Computed values

InGdBa₂Se₅ [Cmc2₁], absolute temperature 600 K
functional: r2SCAN+rVV10
frequency below which heat is carried (50%): 35 cm-1
frequency below which heat is carried (90%): 89 cm-1

NiLaTeO₆ [C2], absolute temperature 300 K
functional: r2SCAN+U
frequency below which heat is carried (50%): 64 cm-1
frequency below which heat is carried (90%): 189 cm-1